First-principles data

r2SCAN+rVV10 run on Tl₂Po₅ (C2/m) finished: formation energy relative to the convex hull = 38 meV/atom, cohesive energy of the solid = 2.51 eV atom⁻¹, total density of states (TDOS) at E_F = 0.40 per eV per atom, unrenormalised electronic heat capacity coefficient = 6.65 mJ/(mol K²), crystal density = 9.26 g cm⁻³, formation energy per atom including spin-orbit coupling = -0.036 eV atom⁻¹
r²SCAN run on Mg₂Rh₅Si₃ (Cmc2₁) finished: formation energy relative to the convex hull = 49 meV/atom, cohesive energy of the solid = 5.23 eV atom⁻¹, total density of states (TDOS) at E_F = 0.41 per eV per atom, unrenormalised electronic heat capacity coefficient = 9.8 mJ/(mol K²), crystal density = 7.56 g cm⁻³
PBEsol+DMFT run on Ti2Ag (I4/mmm) finished: Sommerfeld coefficient γ = 4.833 mJ/(mol K²)
r²SCAN run on ordered In₀.₂₅Ga₀.₇₅ (P6₃/mmc) finished: formation energy relative to the convex hull = 150 meV/atom, cohesive energy of the solid = 2.58 eV atom⁻¹, total density of states (TDOS) at E_F = 0.42 per eV per atom, unrenormalised electronic heat capacity coefficient = 0.98 mJ/(mol K²), crystal density = 6.63 g cm⁻³
PBEsol+DMFT run on Nb₂MoGa₂ (P4/mbm) finished: Sommerfeld coefficient γ = 5.310 mJ/(mol K²)
PBEsol+DMFT run on Ti₅Si (R32), under 7.5 GPa finished: Sommerfeld coefficient γ = 13.344 mJ/(mol K²)
r²SCAN run on pseudobrookite-type Sc₂TiO₅ finished: isochoric heat capacity C_V at T = 50 K = 12.0 J/(mol K), isochoric heat capacity C_V at T = 100 K = 48.8 J/(mol K), isochoric heat capacity C_V at T = 200 K = 113.6 J/(mol K), isochoric heat capacity C_V at T = 298 K = 148.8 J/(mol K), isochoric heat capacity C_V at T = 600 K = 184.0 J/(mol K), isochoric heat capacity C_V at T = 1000 K = 193.6 J/(mol K)
r²SCAN run on ZrAgAl (Imma) finished: formation energy relative to the convex hull = 30 meV/atom, cohesive energy of the solid = 4.39 eV atom⁻¹, total density of states (TDOS) at E_F = 0.52 per eV per atom, unrenormalised electronic heat capacity coefficient = 3.66 mJ/(mol K²), crystal density = 6.85 g cm⁻³
r²SCAN run on In₅Ga₅Sn (P6̄m2) finished: formation energy relative to the convex hull = 103 meV/atom, cohesive energy of the solid = 2.57 eV atom⁻¹, total density of states (TDOS) at E_F = 0.43 per eV per atom, unrenormalised electronic heat capacity coefficient = 11.2 mJ/(mol K²), crystal density = 6.76 g cm⁻³, formation energy per atom including spin-orbit coupling = 0.105 eV atom⁻¹
r²SCAN run on BaZn₂Sn₂O₇ (I4/mmm) finished: isochoric heat capacity C_V at T = 50 K = 46 J/(mol K), isochoric heat capacity C_V at T = 100 K = 119 J/(mol K), isochoric heat capacity C_V at T = 200 K = 204 J/(mol K), isochoric heat capacity C_V at T = 298 K = 244 J/(mol K), isochoric heat capacity C_V at T = 600 K = 282 J/(mol K), isochoric heat capacity C_V at T = 1000 K = 293 J/(mol K)
r²SCAN run on EuZnPH (P6₃mc) finished: formation energy relative to the convex hull = 0.0 meV/atom, cohesive energy of the solid = 3.21 eV atom⁻¹, total density of states (TDOS) at E_F = 0.20 per eV per atom, unrenormalised electronic heat capacity coefficient = 1.88 mJ/(mol K²), crystal density = 5.93 g cm⁻³
r²SCAN run on Hf5TiC6 (C2/m) finished: formation energy relative to the convex hull = 29 meV/atom, cohesive energy of the solid = 7.89 eV atom⁻¹, total density of states (TDOS) at E_F = 0.12 per eV per atom, unrenormalised electronic heat capacity coefficient = 3.5 mJ/(mol K²), crystal density = 11.55 g cm⁻³, formation energy per atom including spin-orbit coupling = -1.041 eV atom⁻¹